Calculated properties

According to r2SCAN, W₁₃V₃ (space group Amm2, no. 38) has a formation energy of -0.07 eV per atom.
At the r2SCAN level, InLiSi₂O₆ pyroxene shows a rms displacement along one axis at 298 K (Li) of 0.118 Å, a rms displacement along one axis at 298 K (In) of 0.067 Å, a rms displacement along one axis at 298 K (Si) of 0.065 Å and a rms displacement along one axis at 298 K (O) of 0.086 Å.
According to r2SCAN, InScDy₂O (space group P4/mmm, no. 123) has a spin polarisation near the Fermi level of -66.50 % and a largest spin moment on one atom of 4.502 μB.
At the HSE06 level, the (011̄5) facet of delafossite copper scandium oxide (space group R3̄m, no. 166) (terminated by a half layer of ScO₂, with Cu beneath, from the bulk band edges) shows a surface electron affinity of 2.41 eV.
According to HSE06, Zn₂PdMg₄ (space group R3̄m, no. 166) has a volume of 18.8 Å³ per atom.
According to HSE06, Ru₄Zr₂NbGe₂Si₂ (space group Immm, no. 71) has a formation energy of -0.79 eV per atom.
At the r2SCAN level, the (001) facet of NiCoSi (space group Pnma, no. 62) (Ni-terminated, with Si beneath) shows an outer atoms move out from slab middle (Ni) of -0.12 Å.
According to r²SCAN+U, manganese metastannate (space group C2/c, no. 15) has a nearest neighbours (Sn–O) of 1.99 Å and a nearest neighbours (Mn–O) of 2.06 Å.
At the r²SCAN+rVV10 level, HgMnSe2 (space group P3m1) shows an electron effective mass of 0.66 electron masses.
According to r²SCAN+rVV10 with HSE06 band edges, Pnma Sb₂Se₃(100) on R3c BiFeO₃(112̄0) has a valence offset (film less substrate) of 1.50 eV and a conduction offset (film less substrate) of -0.54 eV.
At the r2SCAN level, ordered Mg₀.₂Hg₀.₆Zn₀.₂Te (space group R3m, no. 160) (at 6 GPa) shows a volume of 30.2 Å³ per atom.
According to r²SCAN+rVV10, P-6m2 WC(11-20) on Pnma Ca2Sn(100) has a shortest distance across of 2.34 Å and an interface dipole of 2.48 eV.